crystal; symmetry; theory; r²SCAN+U mean phonon frequency ⟨ω⟩ [cm^-1]; maximum phonon frequency (r2SCAN+U) [cm^-1]; r2SCAN+U ZPE [meV atom⁻¹]; vibrational heat capacity C_v at 298 K from r2SCAN+U harmonic phonons [J/(mol K)]; measured
Li₂CrO₃; C2/c; harmonic phonons (r²SCAN+U, with PBEsol+U's Born charges); 417; 880; 77.5; 106.8; -
gamma-LiFeO2; I41/amd; harmonic phonons (r²SCAN+U, with PBE+U's Born charges); 362; 649; 67.3; 76.4; LiFeO2 (phase not stated): heat capacity = 82.8 J/(mol K) (298 K)
MgMoF6; R-3; harmonic phonons (r²SCAN+U, with PBE+U's Born charges); 292; 695; 54.3; 164.8; -
Li2VO3; C2/c; harmonic phonons (r²SCAN+U, with PBEsol+U's Born charges); 410; 931; 76.2; 108.0; -